When the americium zirconium oxide Am4Zr3O12 (P-1) is calculated with r2SCAN, the nearest neighbours (Zr–O) is 2.07 Å and the nearest neighbours (Am–O) is 2.28 Å.
We ran r2SCAN+rVV10 on C6H24I2N4O2 (P2_1/c) and found that its nearest neighbours (H–O) is 0.97 Å, its nearest neighbours (H–N) is 1.02 Å, its nearest neighbours (C–H) is 1.09 Å and its nearest neighbours (H–I) is 2.52 Å.
When Fe6OF11 (Amm2) is calculated with r2SCAN+U, the nearest neighbours (Fe–O) is 1.93 Å and the nearest neighbours (Fe–F) is 1.98 Å.
We ran r2SCAN on Ca2HgSn (Fm-3m) and found that its nearest neighbours (Ca–Hg) is 3.31 Å and its nearest neighbours (Ca–Sn) is 3.31 Å.
We ran r2SCAN on Y6O5F8 (P1) and found that its nearest neighbours (Y–O) is 2.19 Å and its nearest neighbours (Y–F) is 2.23 Å.
We ran r2SCAN on WCo5Pt6 (Cmmm) and found that its nearest neighbours (Co–Pt) is 2.65 Å and its nearest neighbours (W–Co) is 2.68 Å.
When the rubidium strontium manganese fluoride Rb4SrMn3F12 (Im-3m) is calculated with r2SCAN+U, the nearest neighbours (Mn–F) is 2.04 Å, the nearest neighbours (Sr–F) is 2.32 Å and the nearest neighbours (Rb–F) is 3.08 Å.
We ran r2SCAN on V12MoAl3 intermetallic (Pmmm) and found that its nearest neighbours (V–V) is 2.26 Å, its nearest neighbours (V–Al) is 2.66 Å and its nearest neighbours (V–Mo) is 2.67 Å.
We ran r2SCAN on KHg(SCN)3 (P2_1/m) and found that its nearest neighbours (C–N) is 1.17 Å, its nearest neighbours (C–S) is 1.65 Å, its nearest neighbours (Hg–S) is 2.44 Å and its nearest neighbours (K–N) is 2.92 Å.
We ran r2SCAN on the cesium palladium scandium fluoride Cs2Pd3ScF12 (R-3m) and found that its nearest neighbours (Sc–F) is 2.01 Å, its nearest neighbours (Pd–F) is 2.08 Å and its nearest neighbours (Cs–F) is 3.23 Å.
When La2Ni2Sn3 intermetallic (Cmcm) is calculated with r2SCAN, the nearest neighbours (Ni–Sn) is 2.70 Å, the nearest neighbours (La–Ni) is 2.91 Å and the nearest neighbours (La–Sn) is 3.22 Å.
When Sr2Ca2CoFe3O12 (Pm) is calculated with r2SCAN+U, the nearest neighbours (Co–O) is 1.81 Å, the nearest neighbours (Fe–O) is 1.86 Å, the nearest neighbours (Ca–O) is 2.34 Å and the nearest neighbours (Sr–O) is 2.50 Å.
We ran r2SCAN on the rhodium arsenide Rh3As2 (P-4m2) and found that its nearest neighbours (Rh–As) is 2.39 Å.
We ran r2SCAN+U+rVV10 on Mo2Br8Cl (C2/m) and found that its nearest neighbours (Mo–Br) is 2.42 Å and its nearest neighbours (Mo–Cl) is 2.49 Å.
We ran r2SCAN on the titanium manganese rhodium germanide TiMnRhGe (F-43m) and found that its nearest neighbours (Mn–Ge) is 2.57 Å, its nearest neighbours (Ti–Mn) is 2.57 Å and its nearest neighbours (Ti–Rh) is 2.57 Å.
When Li2InSbI6 (R-3) is calculated with r2SCAN+rVV10, the nearest neighbours (Li–I) is 2.97 Å, the nearest neighbours (Sb–I) is 3.02 Å and the nearest neighbours (In–I) is 3.36 Å.
When Cs2Mn(CO3)2 (R-3m) is calculated with r2SCAN+U, the nearest neighbours (C–O) is 1.29 Å, the nearest neighbours (Mn–O) is 2.21 Å and the nearest neighbours (Cs–O) is 2.97 Å.
We ran r2SCAN on the holmium niobium oxide Ho3NbO7 (P-1) and found that its nearest neighbours (Nb–O) is 1.96 Å and its nearest neighbours (Ho–O) is 2.17 Å.
When HfPtAg intermetallic (P4/nmm) is calculated with r2SCAN, the nearest neighbours (Hf–Pt) is 2.74 Å and the nearest neighbours (Ag–Ag) is 2.82 Å.
We ran r2SCAN on K2UTe3O12 (R-3m) and found that its nearest neighbours (Te–O) is 1.93 Å, its nearest neighbours (U–O) is 2.14 Å and its nearest neighbours (K–O) is 3.06 Å.
We ran r2SCAN+rVV10 on K(H2)(SH) (Pmc2_1) and found that its nearest neighbours (H–H) is 0.75 Å, its nearest neighbours (H–S) is 1.36 Å and its nearest neighbours (K–H) is 3.00 Å.
We ran r2SCAN on Zr3Zn4Al2 intermetallic (C2/m) and found that its nearest neighbours (Zn–Zn) is 2.46 Å, its nearest neighbours (Zn–Al) is 2.50 Å and its nearest neighbours (Zr–Zn) is 2.92 Å.
When MgFe3O(PO4)3 (P2_1/m) is calculated with r2SCAN+U, the nearest neighbours (P–O) is 1.51 Å, the nearest neighbours (Fe–O) is 1.86 Å and the nearest neighbours (Mg–O) is 2.04 Å.
We ran r2SCAN on NiSbS (Pmn2_1) and found that its nearest neighbours (Ni–S) is 2.34 Å and its nearest neighbours (Ni–Sb) is 2.54 Å.
When Ag2BiSbTe4 (I-4m2) is calculated with r2SCAN+rVV10, the nearest neighbours (Ag–Te) is 2.99 Å, the nearest neighbours (Bi–Te) is 3.05 Å and the nearest neighbours (Sb–Te) is 3.05 Å.
When MoFe14Al intermetallic (Cmmm) is calculated with r2SCAN, the nearest neighbours (Fe–Fe) is 2.45 Å, the nearest neighbours (Fe–Al) is 2.50 Å and the nearest neighbours (Mo–Fe) is 2.50 Å.
When Na4MgSi2Se6 (C2) is calculated with r2SCAN, the nearest neighbours (Si–Se) is 2.27 Å, the nearest neighbours (Mg–Se) is 2.77 Å and the nearest neighbours (Na–Se) is 2.91 Å.
We ran r2SCAN on the titanium manganese phosphide TiMn2P12 (C2/c) and found that its nearest neighbours (Mn–P) is 2.19 Å, its nearest neighbours (P–P) is 2.19 Å and its nearest neighbours (Ti–P) is 2.56 Å.
When the neptunium arsenide Np3As4 (I-43d) is calculated with r2SCAN, the nearest neighbours (Np–As) is 2.95 Å.
When the cesium thallium cerium selenide Cs4TlCe3Se8 (R-3m) is calculated with r2SCAN+rVV10, the nearest neighbours (Ce–Se) is 2.94 Å, the nearest neighbours (Tl–Se) is 3.05 Å and the nearest neighbours (Cs–Se) is 3.54 Å.
When Mg8NiZn2 intermetallic (C2/m) is calculated with r2SCAN, the nearest neighbours (Mg–Ni) is 2.59 Å and the nearest neighbours (Mg–Zn) is 2.77 Å.
We ran r2SCAN on NbCuZnIn intermetallic (Pmmm) and found that its nearest neighbours (Cu–In) is 2.80 Å and its nearest neighbours (Nb–Zn) is 2.80 Å.